When KNaSb2S4 (P2/c) is calculated with r2SCAN+rVV10, the conventional cell volume (16 atoms) is 417.6 Å³.
When Pb₄SSe₂Te (Cmmm, orthorhombic) is calculated with LDA, the conventional cell volume is 455.9 Å³ and the number of formula units Z is 2.
When Sc₆AlGaO₂ (Fmmm, orthorhombic) is calculated with HSE06, the conventional cell volume (40 atoms) is 680.2 Å³.
We ran r2SCAN on Sb₆O₁₃ (Imm2, orthorhombic) and found that its conventional cell volume (Z = 2) is 547.6 Å³.
We ran HSE06 on Cs3KMoWO8 (P3m1) and found that its conventional cell volume (14 atoms) is 317.3 Å³ and its volume per atom is 22.67 Å³.
When LiAg (P6₃/mmc, hexagonal) is calculated with PBE, the conventional cell volume (Z = 2) is 66.39 Å³ and the volume per atom is 16.60 Å³.
When Ge4P3H7 (P1) is calculated with r2SCAN, the conventional cell volume (14 atoms) is 247.8 Å³.
When Ta3V2 (I4/mmm) is calculated with PBEsol, the conventional cell volume (10 atoms) is 158.1 Å³ and the volume per atom is 15.81 Å³.
We ran PET-OMat-S (machine-learned potential) on T2-Ta₅B₂Si (I4/mcm, tetragonal) and found that its conventional cell volume is 452.0 Å³ and its number of atoms in the cell is 32.
When Li2GeO3 (Imm2) is calculated with PBEsol, the conventional cell volume is 126.1 Å³, the number of formula units Z is 2 and the volume per atom is 10.51 Å³.
We ran EAM (force field) on FePd8Cu2 (C2/m) and found that its conventional cell volume (Z = 2) is 308.6 Å³.
When CuZn2ScSe4 (I-42m) is calculated with PBE, the conventional cell volume (Z = 2) is 388.1 Å³ and the volume per atom is 24.26 Å³.
When Sc3AsTe (P21/m) is calculated with PET-OMat-S (machine-learned potential), the conventional cell volume is 228.0 Å³ and the number of formula units Z is 2.
When PdRhRu₁₂ (P2/m, monoclinic) is calculated with MACE-MPA-0 (machine-learned potential), the conventional cell volume (Z = 1) is 197.7 Å³.
We ran Stillinger-Weber (force field) on Cd6ZnSe7 (R3m) and found that its conventional cell volume (hexagonal axes) is 1129 Å³, its number of formula units Z is 3 and its volume per atom is 26.89 Å³.
We ran r2SCAN on orthorhombic yttrium nickelate perovskite and found that its conventional cell volume is 210.2 Å³ and its number of formula units Z is 4.
When rock salt aluminium antimonide (Fm3̄m, cubic) is calculated with PBE, the conventional cell volume is 192.5 Å³ and the number of formula units Z is 4.
We ran r2SCAN+rVV10 on Rb₂KMgCl₅ (P4/mmm, tetragonal) and found that its conventional cell volume (9 atoms) is 264.5 Å³ and its volume per atom is 29.39 Å³.
When HfTiCrSi2 (Cmmm) is calculated with SG4, the conventional cell volume (Z = 4) is 295.6 Å³.
We ran PET-OMat-S (machine-learned potential) on ZrNbCr₂Ge₂ (P4mm, tetragonal) and found that its conventional cell volume is 93.98 Å³, its number of atoms in the cell is 6 and its volume per atom is 15.66 Å³.
When InLiO (P4/mmm, tetragonal) is calculated with PBEsol, the conventional cell volume (Z = 1) is 40.21 Å³.
When KBeSb (P6̄m2, hexagonal) is calculated with PBEsol, the conventional cell volume (3 atoms) is 81.42 Å³.
We ran SevenNet-l3i5 (machine-learned potential) on Co7Ge2Si2 (P3m1) and found that its conventional cell volume (11 atoms) is 130.3 Å³.
We ran r2SCAN on Ta₄SnC₂ (Cmcm, orthorhombic) and found that its conventional cell volume (Z = 4) is 411.6 Å³ and its volume per atom is 14.70 Å³.